Calculated properties

[r²SCAN with HSE06 band edges] tetragonal YOF (P4/nmm), interstitial Y: spectral width of the emission at room temperature (h⁺ capture, initial q = +2) = 0.62 eV
[r²SCAN with HSE06 band edges] ZnSnF6 (zinc hexafluorostannate) (R-3), Al_Sn defect (remark: further charges may be stable): 300 K emission peak width (FWHM) for capture of a CBM electron by the 0 charge state = 0.99 eV